| crystal | functional | remark | result |
|---|---|---|---|
| Pm-3m BaZrO3(100) on P-3m1 BaMg2P2(10-11) | r2SCAN+rVV10 | - | work per unit area to separate the interface into two free surfaces 1.45 J/m2; minimum interfacial distance 2.12 Å; interface dipole -0.46 eV |
| cubic Co2MnSn (110) on top of cubic AlAs (110) | r2SCAN+rVV10 | this method failed a lab check: work of separation | work per unit area to separate the interface into two free surfaces 1.98 J/m2 |